First-principles data

tetragonal LaNiBN [P4/nmm], neutral V_N, N-rich; DFT (r2SCAN); energy of formation with atoms fixed at their unrelaxed positions: 3.64 eV